Simulation summary

r2SCAN meta-GGA run on α-quartz silicon dioxide (space group P3221), Al_{Si}-Al_{Si} associate finished: charge-state transition level (-/2-) referenced to the VBM = 2.56 eV
HSE06 hybrid DFT run on rhombohedral Au8SF6 (space group R-3) finished: calculated VBM–CBM gap = 1.23 eV